DFT results

orthorhombic BaInBi$_3$ (Pmn2$_1$, #31) by r2SCAN+rVV10 -> magnitude of C$_Q$(In) 80.6 MHz, highest In NQR frequency 13.2 MHz
Cs3RhF6 (Fm-3m) by DFT-PBEsol (remark: doubtful) -> CBM effective mass 1.50 m₀
orthorhombic AgMgTe$_2$ (Amm2, #38) by r2SCAN+rVV10 -> DOS(E$_F$) (with SOC) 0.35 per eV per atom
Ag5ScSe4 (C2/m) by DFT (r2SCAN) -> absorption cross section per particle volume (C$_{abs}$/V) for a small sphere immersed in water, 400 to 700 nm 11 μm²/μm³, absorption cross section per particle volume (C$_{abs}$/V) for a small sphere immersed in water, 700 to 1350 nm 2.9 μm²/μm³
orthorhombic Sc$_2$Te$_3$ (Fddd, #70), (001) surface plane, outermost layer ScTe$_2$, subsurface Sc$_2$Te$_2$ by r2SCAN+rVV10 -> specific surface energy 0.51 J/m^2
monoclinic Y$_2$Ge$_2$O$_7$ (C2/m, #12), (001) biaxial strain, ε = +2% by DFT (r2SCAN) (remark: doubtful: two programs disagree under PBEsol) -> lowest ω$_{opt}$(Γ) (< 0 if imaginary) 37.16 1/cm
tetragonal Mg$_4$RhCu (I422, #97), (110) surface plane, outermost layer half a layer of Mg, subsurface Mg by DFT (r2SCAN) -> work function φ 3.34 eV
rhombohedral MgHfO$_3$ (R3c, #161) by hybrid DFT (HSE06) -> average volume per atom 11.4 Å³ per atom
Cs(NH3)OH (P21/c), (011) surface, ending in H (out of NH2O) over NHO (out of NH2O) and CsH by r2SCAN+rVV10 -> specific surface energy 0.40 J/m^2
thenardite-type Cd$_2$SiO$_4$ by DFT (r2SCAN) (remark: without LO-TO splitting) -> highest-frequency Γ mode without LO–TO splitting 935 1/cm
orthorhombic MgSi$_2$B$_{12}$ (Pnma, #62), positive charge carriers (holes) by HSE06 + SOC -> thermoelectric power (TEP) at 600 K with doping of 1e+18 per cubic centimetre 695 uV/K, thermoelectric power (TEP) at 600 K with doping of 1e+19 per cubic centimetre 497 uV/K, thermoelectric power (TEP) at 600 K with doping of 1e+20 per cubic centimetre 299 uV/K, thermoelectric power (TEP) at 600 K with doping of 1e+21 per cubic centimetre 108 uV/K
Tl2DyGaI6 (R3) by r2SCAN+rVV10 -> average volume per atom 42.3 Å³ per atom